Simulation summary

DFT (r2SCAN) run on monoclinic Mg8Pd2Bi [C2/m, No. 12] finished: magnitude of e²qQ/h at the Bi site = 185 MHz, highest nuclear quadrupole resonance frequency of bismuth = 29.8 MHz
r2SCAN+rVV10 run on orthorhombic La5GeBi2 [Pnma, No. 62] finished: total magnetic moment per atom = 0.00 μB per atom
HSE12s run on rhombohedral ordered CaIrSi0.75Ge0.25 [R3, No. 146] finished: average volume per atom = 21.3 Å3/atom
r2SCAN+DMFT at 600 K with a fixed double counting run on FeB-type MnB [Pnma] finished: magnetic-ion contribution to the states at the poorer edge of the DMFT gap (0 if there is no gap or a wide band sets it) = 0.00 %
r2SCAN+rVV10 run on Ca (111) (Fm-3m) with a Nb3Sn (111) (Pm-3n) overlayer finished: W_sep = 1.98 J/m², closest atomic contact across the interface = 3.00 Å, V_CPD = 1.08 eV
r2SCAN+rVV10 run on A15 Nb3Au finished: total magnetic moment per atom = 0.15 μB per atom
r2SCAN+rVV10 run on Tl2ThTe3 [P21/m] finished: total magnetic moment per atom = 0.00 μB per atom
DFT (PBEsol) run on cubic Cs2NaZnF6 [Fm-3m, No. 225] finished: bulk modulus K = 40 GPa
DFT (LDA) run on NaCl-type AlP (remark: doubtful) finished: density of electronic states g(E) within roughly 0.4 eV on either side of the Fermi level = 0.348 states/eV per atom
DFT (r2SCAN) run on monoclinic Au2CdSnS3Se [Cm, No. 8] finished: harmonic average of the effective mass of holes over crystal directions = 0.503 m₀
DFT (r2SCAN) run on hexagonal LuCo3B2 [P6/mmm, No. 191] finished: mean Bader effective charge QB of Lu = 1.60 e, mean Bader effective charge QB of Co = -0.22 e, mean Bader effective charge QB of B = -0.47 e
DFT (r2SCAN) run on triclinic Pd2Pt4Sn [P1, No. 1] finished: plasma frequency = 2.72 eV, rms band velocity at the Fermi level = 2.10 ×10⁵ m/s, ρλ = 16.2 ×10⁻¹⁶ Ω m², minimum unscreened plasma frequency = 2.23 eV, maximum plasma frequency = 3.06 eV, resistivity × MFP along the best axis = 13.0 ×10⁻¹⁶ Ω m²